RbMgBO3 in P213 (gap: HSE06, wavelength: 589, thickness: 500) was studied in r²SCAN with independent particles and HSE06's gap, at long wavelengths, where its independent-particle refractive index in the long-wavelength limit equals 1.57 and its long-wavelength birefringence in the independent-particle approximation equals 0.000.